PBE+D3 predicts that monazite-type EuPO4 has a unit cell volume of 289.4 Å³ and a number of formula units Z of 4.